formula  space group  functional  result
rock-salt SrS  Fm-3m  GGA-PBEsol  conventional cell volume 212.6 Å³; number of atoms in the cell 8
CaMgZn2Al  I-4m2  r²SCAN  conventional cell volume (10 atoms) 205.8 Å³; volume per atom 20.58 Å³
Sr2AuO2Cl  R-3m  vdW-DF2  conventional cell volume (hexagonal axes, Z = 3) 426.9 Å³; volume per atom 23.72 Å³
TiTa2Nb3  P4/mmm  HISS  conventional cell volume 107.0 Å³; number of formula units Z 1; volume per atom 17.83 Å³
CaY4Al5  P4/mmm  r²SCAN  conventional cell volume (10 atoms) 237.7 Å³
Al3BP4  P-43m  PET-OMat-S (machine-learned potential)  conventional cell volume 146.8 Å³; number of atoms in the cell 8
Sn4Ge3Si3  Imm2  GGA-PBEsol  conventional cell volume (20 atoms) 525.4 Å³; volume per atom 26.27 Å³
NaLi2Sb  Fm-3m  r2SCAN+rVV10  conventional cell volume 311.7 Å³; number of atoms in the cell 16